First-principles data

| crystal | system | functional | interlayer binding energy of the bilayer [J/m2] |
|---|---|---|---|
| SbNbC2 | sheet, two layers, parallel, Sb over Nb | PBE+D3(BJ) | 0.900 |